Computed values

Task: estimate the SCAN result for L12 PtPd3 (-3% equibiaxial strain in (001), other strain components zero) (remark: doubtful).
Answer: mean Fermi velocity ⟨v_F⟩ 2.868 10⁵ m/s

Q: What does HSE give for indium (Cmcm) (remark: doubtful)?
A: The mean Fermi velocity ⟨v_F⟩ is 15.39 10⁵ m/s.

Q: What does HSE give for In2BiSe (R-3m)?
A: The mean Fermi velocity ⟨v_F⟩ is 11.24 10⁵ m/s.

Task: estimate the GGA-PBEsol result for NbPdAg (I4mm) (using the ZrPdAg cell parameters).
Answer: mean Fermi velocity ⟨v_F⟩ 1.655 10⁵ m/s, elastic stiffness c11 123.9 GPa, elastic stiffness c12 146.1 GPa, elastic stiffness c13 88.90 GPa, elastic stiffness c33 208.4 GPa and elastic stiffness c44 57.16 GPa

Task: estimate the r²SCAN result for MnAl2 (P6/mmm) (remark: not the ground state; doubtful).
Answer: mean Fermi velocity ⟨v_F⟩ 5.062 10⁵ m/s

Q: What does DFT-LDA give for α-tantalum hemicarbide (P-3m1) (remark: doubtful)?
A: The mean Fermi velocity ⟨v_F⟩ is 3.948 10⁵ m/s.

Task: estimate the DFT-LDA result for MgMoRh2 (P4/mmm) (remark: doubtful).
Answer: mean Fermi velocity ⟨v_F⟩ 5.047 10⁵ m/s

Q: What does HSE give for LiAg3 (Pm-3m)?
A: The mean Fermi velocity ⟨v_F⟩ is 11.21 10⁵ m/s.

Task: estimate the AM05 result for AuIn2 (P4/mmm) (using the PdIn2 cell parameters) (remark: doubtful).
Answer: mean Fermi velocity ⟨v_F⟩ 10.87 10⁵ m/s

Task: estimate the rSCAN result for CaYPt2 (P4/mmm) (+0.75% uniaxial deformation along [001]) (remark: doubtful).
Answer: mean Fermi velocity ⟨v_F⟩ 7.071 10⁵ m/s

Task: estimate the r²SCAN result for CaGa2Sb (P4/mmm) (remark: doubtful).
Answer: mean Fermi velocity ⟨v_F⟩ 7.391 10⁵ m/s

Q: What does MS-PBEl give for Au3Zn (Cmmm) (using the Au3Ag cell parameters) (remark: doubtful)?
A: The mean Fermi velocity ⟨v_F⟩ is 10.50 10⁵ m/s.